K2Pr2IrO7 (space group R-3c) by r2SCAN -> formation enthalpy -2.27 eV atom⁻¹
CeCmCl5 (space group P21/m) by r2SCAN+U -> mh* along a 2.3 m_0, hole effective mass along the b axis 4.8 m_0
TaRh (space group Pmma) by r2SCAN -> formation enthalpy -0.47 eV atom⁻¹
amorphous Ga2O3, interstitial Cl, mean over sites by r2SCAN (remark: the same calculation in HSE06 failed its lab check; a learned potential made the glass) -> donor level (+1/0) above Ev 0.97 eV, acceptor level (0/−1) above Ev 0.50 eV, transition level (+1/−1) above Ev 0.74 eV
NbFeOsAl (space group F-43m) by r2SCAN -> electron effective mass for density of states calculations 0.49 m_0, conduction-band effective DOS at room temperature 8.7e+18 cm^-3, energy separation to the next conduction band 0.54 eV, mh 0.60 m_0, m*_DOS,h 1.2 m_0, effective density of states in the valence band at room temperature 3.2e+19 cm^-3
Na2LiFeH6 (space group Fm-3m) by PET-OMat-S (machine-learned potential) (remark: without LO-TO splitting) -> top zone-centre optical mode 1797 cm⁻¹
FeAsP (space group Pmn21) by r2SCAN -> centre of the most intense infrared absorption band 304 cm⁻¹, integrated intensity of the strongest infrared absorption band 1138 km/mol, combined IR intensity of all vibrational modes 3010 km/mol, wavenumber of the highest-lying longitudinal polar phonon 486 cm⁻¹
Rb4SrCl6 (space group R-3c) by r2SCAN+rVV10 shifted to the HSE06 gap -> refractive index at 589 nm (E ⊥ c) 1.60, c-axis refractive index at 589 nm 1.61
ordered BeSe0.75S0.25 (space group P-43m) by HSE06 -> calculated electronic band gap 3.43 eV
ordered Hf0.5Zr0.5O2 (space group Pc), complex of a substitutional F impurity at the O site and a Hf monovacancy (F_O–V_Hf), an ordered alloy by PBE0 (remark: the host may rearrange around F_O–v_Hf(0); F_O–v_Hf can rearrange into a lower defect; the host may rearrange around v_Hf(-1); v_Hf can rearrange into a lower defect) -> binding energy of the complex (F_O^+1 + V_Hf^-1 → (F_O-V_Hf)^0, energy cost of separating the pair) 0.94 eV
NaNbSeS (space group P63mc) by r2SCAN -> upper limit of the phonon spectrum 390 cm⁻¹, DOS-weighted average phonon frequency ωav 213 cm⁻¹, first-moment Debye temperature 408 K, largest gap in the phonon spectrum 12 cm⁻¹, E_ZPE 39.5 meV atom⁻¹, cv at 298 K 0.399 kJ/(kg K)
RbMgAlSb2 (space group C2/m) by r2SCAN+rVV10 shifted to the HSE06 gap -> calculated onset–gap separation (E_onset − E_gap) 0.11 eV, direct-transition absorption onset at α = 10 × 10⁴ cm⁻¹ 2.34 eV, α_direct at λ = 589 nm 5.0 per μm, theoretical maximum power conversion efficiency of a 0.5 μm thick solar cell from direct absorption 28.1 %
Na2HfS3 (space group C2/c) by HSE06 -> magnetic moment per atom 0.00 Bohr magnetons per atom
V3Cr2Au (space group P4/mmm) by r2SCAN -> reflectance at 450 nm 59 %, reflectance at 550 nm 55 %, reflectance at 633 nm 54 %, reflectance at 650 nm 55 %
YFeC (space group P42/mmc), double counting: fixed, bands: r2scan, kelvin: 600 by r2SCAN+DMFT at 600 K with a fixed double counting, paramagnetic -> DMFT gap in the paramagnetic phase 0.0 eV
Ho5RhAu9 (space group I4mm) by r2SCAN -> formation enthalpy -0.91 eV atom⁻¹